DFT results

Crystal  Space group  Functional  Cell volume (Z = 4) [Å³]  Volume per atom [Å³]
PrVO4  P2_1/c, monoclinic  r²SCAN+rVV10  322.8  13.45